Simulation summary

Task: estimate the r2SCAN + spin-orbit coupling result for Y2CoZn (space group P4/mmm).
Answer: μ_orb of Co (spins ∥ c) 0.056 μ_B and Co orbital moment for magnetization along the a axis 0.057 μ_B

Q: What does r2SCAN + spin-orbit coupling give for Li4RuIrO6 (space group C2)?
A: The m_orb(Ru) for M ∥ [1 0 0.03] is 0.084 μ_B, the m_orb(Ir) for M ∥ [1 0 0.03] is 0.075 μ_B, the μ_orb of Ru (spins ∥ b) is 0.084 μ_B and the μ_orb of Ir (spins ∥ b) is 0.078 μ_B.

Task: estimate the r2SCAN + spin-orbit coupling result for CaCo4Zn8 (space group I4/mmm, tetragonal).
Answer: μ_orb of Co (spins ∥ c) 0.060 μ_B and Co orbital moment for magnetization along the a axis 0.069 μ_B

Task: estimate the r2SCAN + spin-orbit coupling result for FeRu2Rh9 (space group P4/mmm, tetragonal).
Answer: μ_orb of Ru (spins ∥ b) 0.001 μ_B

Task: estimate the r2SCAN + spin-orbit coupling result for TlZnCrF6 (space group P312, trigonal).
Answer: μ_orb of Cr (spins ∥ c) -0.027 μ_B and orbital magnetic moment of chromium with spins along [1 −1 0] -0.027 μ_B

Q: What does r2SCAN + spin-orbit coupling give for ScHfFeCu (space group P4mm, tetragonal)?
A: The μ_orb of Fe (spins ∥ c) is 0.024 μ_B and the Sc orbital moment for magnetization along the a axis is 0.000 μ_B.

Q: What does r2SCAN + spin-orbit coupling give for TaVRh2 (space group P4/mmm, tetragonal)?
A: The μ_orb of V (spins ∥ c) is -0.050 μ_B and the μ_orb of V (spins ∥ b) is -0.026 μ_B.